When orthorhombic SrLaCuTe2S in No. 63 is calculated with r²SCAN+rVV10, the isochoric heat capacity (50 K) is 70.2 J/(mol K), the isochoric heat capacity (100 K) is 116.4 J/(mol K), the isochoric heat capacity (200 K) is 139.2 J/(mol K), the isochoric heat capacity (298 K) is 144.6 J/(mol K), the isochoric heat capacity (600 K) is 148.2 J/(mol K) and the isochoric heat capacity (1000 K) is 149.4 J/(mol K).

When niggliite (PtSn) is calculated with r2SCAN, the isochoric heat capacity (50 K) is 22.8 J/(mol K), the isochoric heat capacity (100 K) is 39.0 J/(mol K), the isochoric heat capacity (200 K) is 46.8 J/(mol K), the isochoric heat capacity (298 K) is 48.4 J/(mol K), the isochoric heat capacity (600 K) is 49.6 J/(mol K) and the isochoric heat capacity (1000 K) is 49.8 J/(mol K). In experiments on it, the heat capacity is 50.2 J/(mol K) (298.15 K).

When KBiS2 in R-3m is calculated with r²SCAN+rVV10, the isochoric heat capacity (50 K) is 36.4 J/(mol K), the isochoric heat capacity (100 K) is 69.2 J/(mol K), the isochoric heat capacity (200 K) is 90.0 J/(mol K), the isochoric heat capacity (298 K) is 95.2 J/(mol K), the isochoric heat capacity (600 K) is 98.4 J/(mol K) and the isochoric heat capacity (1000 K) is 99.2 J/(mol K).

We ran r²SCAN+rVV10 on AgCd2InSe4 in I-42m and found that its isochoric heat capacity (50 K) is 90.4 J/(mol K), its isochoric heat capacity (100 K) is 148.8 J/(mol K), its isochoric heat capacity (200 K) is 184.0 J/(mol K), its isochoric heat capacity (298 K) is 192.0 J/(mol K), its isochoric heat capacity (600 K) is 197.6 J/(mol K) and its isochoric heat capacity (1000 K) is 199.2 J/(mol K).

We ran r2SCAN on LiGaSi in F-43m and found that its isochoric heat capacity (50 K) is 11.1 J/(mol K), its isochoric heat capacity (100 K) is 30.3 J/(mol K), its isochoric heat capacity (200 K) is 55.8 J/(mol K), its isochoric heat capacity (298 K) is 65.1 J/(mol K), its isochoric heat capacity (600 K) is 72.3 J/(mol K) and its isochoric heat capacity (1000 K) is 73.8 J/(mol K).

We ran r²SCAN+U on rhombohedral La2CoAlO6 (lanthanum cobalt aluminum oxide) in No. 148 and found that its isochoric heat capacity (50 K) is 26 J/(mol K), its isochoric heat capacity (100 K) is 74 J/(mol K), its isochoric heat capacity (200 K) is 150 J/(mol K), its isochoric heat capacity (298 K) is 191 J/(mol K), its isochoric heat capacity (600 K) is 232 J/(mol K) and its isochoric heat capacity (1000 K) is 243 J/(mol K).

We ran r2SCAN on Y3Pd2Si3 in Cmcm and found that its isochoric heat capacity (50 K) is 54.4 J/(mol K), its isochoric heat capacity (100 K) is 120.8 J/(mol K), its isochoric heat capacity (200 K) is 171.2 J/(mol K), its isochoric heat capacity (298 K) is 185.6 J/(mol K), its isochoric heat capacity (600 K) is 196.0 J/(mol K) and its isochoric heat capacity (1000 K) is 198.4 J/(mol K).

We ran r2SCAN on Ca5N2S2 in C2/m and found that its isochoric heat capacity (50 K) is 34.2 J/(mol K), its isochoric heat capacity (100 K) is 103.5 J/(mol K), its isochoric heat capacity (200 K) is 174.6 J/(mol K), its isochoric heat capacity (298 K) is 198.9 J/(mol K), its isochoric heat capacity (600 K) is 217.8 J/(mol K) and its isochoric heat capacity (1000 K) is 222.3 J/(mol K).

We ran r²SCAN+rVV10 on trigonal SrCa2P2 (strontium calcium phosphide) in No. 164 and found that its isochoric heat capacity (50 K) is 32.0 J/(mol K), its isochoric heat capacity (100 K) is 74.5 J/(mol K), its isochoric heat capacity (200 K) is 107.0 J/(mol K), its isochoric heat capacity (298 K) is 116.0 J/(mol K), its isochoric heat capacity (600 K) is 122.5 J/(mol K) and its isochoric heat capacity (1000 K) is 124.0 J/(mol K).

We ran r2SCAN on orthorhombic ZnGaAlO4 (zinc gallium aluminum oxide) in No. 74 and found that its isochoric heat capacity (50 K) is 9.8 J/(mol K), its isochoric heat capacity (100 K) is 37.8 J/(mol K), its isochoric heat capacity (200 K) is 91.7 J/(mol K), its isochoric heat capacity (298 K) is 124.6 J/(mol K), its isochoric heat capacity (600 K) is 158.9 J/(mol K) and its isochoric heat capacity (1000 K) is 168.7 J/(mol K).

We ran r2SCAN on monoclinic Mg2MnSc2S6 (magnesium manganese scandium sulfide) in No. 12 and found that its isochoric heat capacity (50 K) is 44 J/(mol K), its isochoric heat capacity (100 K) is 135 J/(mol K), its isochoric heat capacity (200 K) is 222 J/(mol K), its isochoric heat capacity (298 K) is 249 J/(mol K), its isochoric heat capacity (600 K) is 267 J/(mol K) and its isochoric heat capacity (1000 K) is 272 J/(mol K).

When cubic Ba4Sb6O19 in No. 197 is calculated with r2SCAN, the isochoric heat capacity (50 K) is 96 J/(mol K), the isochoric heat capacity (100 K) is 232 J/(mol K), the isochoric heat capacity (200 K) is 435 J/(mol K), the isochoric heat capacity (298 K) is 551 J/(mol K), the isochoric heat capacity (600 K) is 670 J/(mol K) and the isochoric heat capacity (1000 K) is 702 J/(mol K).